Simulation summary

Cs3KRu2O8 in P-3m1 was studied in r2SCAN, where its energy offset ΔE to the next same-spin valence band equals 0.00 eV.
BaMnH2Cl8 in C2/m was studied in r2SCAN+U+rVV10, where its energy offset ΔE to the next same-spin valence band equals 0.16 eV.
Na<sub>3</sub>In<sub>3</sub>TcO<sub>8</sub> in R-3m was studied in r2SCAN, where its energy offset ΔE to the next same-spin valence band equals 0.00 eV.
Within r2SCAN+rVV10, Li<sub>2</sub>AgPuCl<sub>8</sub> in P-1 is found to have an energy offset ΔE to the next same-spin valence band of 0.22 eV.
Within r2SCAN, PtRuO<sub>4</sub> in I4<sub>1</sub>md is found to have an energy offset ΔE to the next same-spin valence band of 0.19 eV.
NaSc₂UO₆ in R3 was studied in r2SCAN+U, where its energy offset ΔE to the next same-spin valence band equals 1.36 eV and its separation of the valence-band edges of the two spin channels equals 1.29 eV.
Zn3Fe2(SeO3)6 in P21/c was studied in r2SCAN+U, where its energy offset ΔE to the next same-spin valence band equals 0.01 eV.
Tl<sub>2</sub>ReBr<sub>2</sub>Cl<sub>4</sub> in I4/mmm was studied in r2SCAN+rVV10, where its energy offset ΔE to the next same-spin valence band equals 0.04 eV.
Within r2SCAN+U, TiV<sub>2</sub>O<sub>6</sub> in C2/m is found to have an energy offset ΔE to the next same-spin valence band of 0.01 eV.
Within r2SCAN+U, CdCoPu<sub>2</sub>O<sub>8</sub> in Cmmm is found to have an energy offset ΔE to the next same-spin valence band of 0.23 eV.
Cs<sub>2</sub>NbCl<sub>5</sub>F in I4mm was studied in r2SCAN+rVV10, where its energy offset ΔE to the next same-spin valence band equals 2.34 eV.
Within r2SCAN, Cs<sub>3</sub>KAg<sub>2</sub>F<sub>9</sub> in P-3m1 is found to have an energy offset ΔE to the next same-spin valence band of 0.25 eV.
GaMoSbO6 in P42nm was studied in r2SCAN, where its energy offset ΔE to the next same-spin valence band equals 0.00 eV.
K2MnBr4Cl2 in I4/mmm was studied in r2SCAN+U+rVV10, where its energy offset ΔE to the next same-spin valence band equals 0.21 eV.
Within r2SCAN+rVV10, Cs2MnAuSe4 in Amm2 is found to have an energy offset ΔE to the next same-spin valence band of 0.00 eV.
Within r2SCAN+U, ferric metaphosphate in P-1 is found to have an energy offset ΔE to the next same-spin valence band of 0.00 eV.
Within r2SCAN, Nd<sub>3</sub>BeCrS<sub>7</sub> in P6<sub>3</sub> is found to have an energy offset ΔE to the next same-spin valence band of 0.00 eV.
Within r2SCAN, CuZnP<sub>2</sub>O<sub>7</sub> in P-1 is found to have an energy offset ΔE to the next same-spin valence band of 0.00 eV.
Rb<sub>3</sub>Ce<sub>3</sub>NpS<sub>8</sub> in R-3m was studied in r2SCAN+rVV10, where its energy offset ΔE to the next same-spin valence band equals 0.00 eV and its separation of the valence-band edges of the two spin channels equals 2.02 eV.
double perovskite WCoCa$_2$O$_6$ was studied in r2SCAN+U, where its energy offset ΔE to the next same-spin valence band equals 0.00 eV.
BaCrF<sub>5</sub> in P2<sub>1</sub>2<sub>1</sub>2<sub>1</sub> was studied in r2SCAN+U, where its energy offset ΔE to the next same-spin valence band equals 0.00 eV.
Within r2SCAN, CsPt(SO4)2 in P-1 is found to have an energy offset ΔE to the next same-spin valence band of 0.13 eV.
Within r2SCAN+U, Ba<sub>3</sub>CrTi<sub>2</sub>O<sub>9</sub> in C2/m is found to have an energy offset ΔE to the next same-spin valence band of 0.00 eV.
GdYAg2O4 in P-3m1 was studied in r2SCAN, where its energy offset ΔE to the next same-spin valence band equals 0.00 eV.